Formula	Symmetry	Functional	Formation energy [eV/atom]	observed
AlN	Fm-3m	HSE06+D3	-1.54	AlN (hexagonal, P63mc): formation enthalpy -318.6 kJ/mol, or -1.651 eV/atom
trigonal Nb₄CoAl₇	#164	r²SCAN	-0.47	-